When tetragonal CuAu4 [I4/mmm] is calculated with EAM (force field), the volume of the unit cell is 159.7 Å³, the number of formula units Z is 2 and the volume per atom is 15.97 Å³.